First-principles data

At the r2SCAN meta-GGA level, Hf2CN (R-3m) shows a ratio of the second-greatest to the greatest of the three principal plasma energies of 1, a share of sunlight that a flat surface absorbs of 37 %, a transmittance of daylight through a film 10 nm thick of 70 %, a plasmonic quality −ε1/ε2 at 633 nm of 0.93, a reflectance at 633 nm of 54 % and a contrast of the reflectance between polarisations at 633 nm of 10 points.